First-principles data

C₁₀H₂Cl₂O₂S₂ (P2₁/c, no. 14), pressure: 4 GPa
functional: r²SCAN+D3(BJ)
maximum first-shell bond length around hydrogen: 1.077 Å
relative volume change: -15.65 %